formula & space group & functional & result \\
\hline
In$_{3}$Mg & Pm$\bar{3}$m & r²SCAN & energy above the convex hull 15 meV per atom; E$_{coh}$ per atom 2.30 eV per atom; DOS at the Fermi level 0.32 per eV per atom; band value of the electronic specific heat coefficient 3.00 mJ/(mol K²); density 6.30 g/cm^3 \\
Sn$_{2}$Pd$_{2}$Mg & Pmmn & r²SCAN & energy above the convex hull 0.0 meV per atom; E$_{coh}$ per atom 3.84 eV per atom; DOS at the Fermi level 0.29 per eV per atom; band value of the electronic specific heat coefficient 3.40 mJ/(mol K²); density 8.01 g/cm^3; formation energy with SOC -0.549 eV per atom \\
Co2TiGe & P63/mmc & r²SCAN & energy above the convex hull 159 meV per atom; E$_{coh}$ per atom 4.85 eV per atom; DOS at the Fermi level 0.37 per eV per atom; band value of the electronic specific heat coefficient 3.52 mJ/(mol K²); density 7.59 g/cm^3 \\
Mo$_{5}$V$_{6}$Nb & Cmmm & r²SCAN & energy above the convex hull 28 meV per atom; E$_{coh}$ per atom 5.31 eV per atom; DOS at the Fermi level 0.87 per eV per atom; band value of the electronic specific heat coefficient 24.6 mJ/(mol K²); density 8.39 g/cm^3 \\
Pd$_{3}$RhSi$_{4}$ & Pm & r²SCAN & energy above the convex hull 0.0 meV per atom; E$_{coh}$ per atom 5.17 eV per atom; DOS at the Fermi level 0.22 per eV per atom; band value of the electronic specific heat coefficient 4.08 mJ/(mol K²); density 7.66 g/cm^3 \\
Y2Zn16Al & R3m & r²SCAN & energy above the convex hull 0.0 meV per atom; E$_{coh}$ per atom 2.15 eV per atom; DOS at the Fermi level 0.18 per eV per atom; band value of the electronic specific heat coefficient 8.0 mJ/(mol K²); density 7.05 g/cm^3 \\
InIrTi$_{4}$ & C2/m & r²SCAN & energy above the convex hull 66 meV per atom; E$_{coh}$ per atom 5.15 eV per atom; DOS at the Fermi level 0.61 per eV per atom; band value of the electronic specific heat coefficient 8.58 mJ/(mol K²); density 8.23 g/cm^3; formation energy with SOC -0.439 eV per atom \\
Au$_{4}$TiMg & Cmmm & r²SCAN & energy above the convex hull 0.0 meV per atom; E$_{coh}$ per atom 3.86 eV per atom; DOS at the Fermi level 0.36 per eV per atom; band value of the electronic specific heat coefficient 5.04 mJ/(mol K²); density 13.98 g/cm^3; formation energy with SOC -0.534 eV per atom \\
Ga$_{3}$AgCu$_{4}$La$_{2}$ & P$\bar{4}$m2 & r²SCAN & energy above the convex hull 46 meV per atom; E$_{coh}$ per atom 3.86 eV per atom; DOS at the Fermi level 0.56 per eV per atom; band value of the electronic specific heat coefficient 13.2 mJ/(mol K²); density 7.55 g/cm^3 \\
Au$_{5}$SrSi$_{2}$ & Immm & r²SCAN & energy above the convex hull 23 meV per atom; E$_{coh}$ per atom 3.89 eV per atom; DOS at the Fermi level 0.29 per eV per atom; band value of the electronic specific heat coefficient 5.52 mJ/(mol K²); density 11.92 g/cm^3; formation energy with SOC -0.375 eV per atom \\
MnPdSb4 & P2/m & r²SCAN & energy above the convex hull 29 meV per atom; E$_{coh}$ per atom 3.14 eV per atom; DOS at the Fermi level 0.35 per eV per atom; band value of the electronic specific heat coefficient 4.98 mJ/(mol K²); density 7.45 g/cm^3; formation energy with SOC -0.220 eV per atom \\
ordered CuSe$_{0.5}$S$_{0.5}$ & P$\bar{4}$m2 & r²SCAN & energy above the convex hull 15 meV per atom; E$_{coh}$ per atom 3.55 eV per atom; DOS at the Fermi level 0.82 per eV per atom; band value of the electronic specific heat coefficient 3.86 mJ/(mol K²); density 5.31 g/cm^3 \\
Cu$_{2}$CoFe$_{3}$P$_{6}$O$_{24}$ & P1 & r²SCAN+U & energy above the convex hull 96 meV per atom; DOS at the Fermi level 0.21 per eV per atom; band value of the electronic specific heat coefficient 18.4 mJ/(mol K²); density 3.56 g/cm^3 \\
Sr$_{3}$Sb$_{5}$ & P$\bar{1}$ & r²SCAN+rVV10 & energy above the convex hull 76 meV per atom; E$_{coh}$ per atom 3.31 eV per atom; DOS at the Fermi level 0.34 per eV per atom; band value of the electronic specific heat coefficient 6.32 mJ/(mol K²); density 5.47 g/cm^3; formation energy with SOC -0.841 eV per atom \\
Zr8Co2Ru & C2/m & r²SCAN & energy above the convex hull 73 meV per atom; E$_{coh}$ per atom 5.74 eV per atom; DOS at the Fermi level 0.73 per eV per atom; band value of the electronic specific heat coefficient 18.9 mJ/(mol K²); density 7.25 g/cm^3 \\
SnAl$_{2}$AuBa & I4mm & r²SCAN & energy above the convex hull 34 meV per atom; E$_{coh}$ per atom 3.77 eV per atom; DOS at the Fermi level 0.32 per eV per atom; band value of the electronic specific heat coefficient 3.75 mJ/(mol K²); density 6.87 g/cm^3; formation energy with SOC -0.611 eV per atom \\